Calculated properties

Task: estimate the PBE+D2 result for Ni2PI (P-6m2).
Answer: cell volume (Z = 1) 65.87 Å³

Q: What does DFT (r2SCAN) give for YMg5 (P6/mmm)?
A: The volume of the conventional unit cell is 150.0 Å³, the number of atoms in the cell is 6 and the volume per atom is 25.01 Å³.